First-principles data

| Formula | Symmetry | System | Functional | Remark | Highest Γ-point phonon frequency [cm-1] |
|---|---|---|---|---|---|
| antiperovskite Ti3InC | - | - | DFT (r2SCAN) | without LO-TO splitting | 640 |
| Cu2Al3 | P-3m1 | +2% uniaxial strain along [11-20], other dimensions held | DFT (r2SCAN) | without LO-TO splitting | 355 |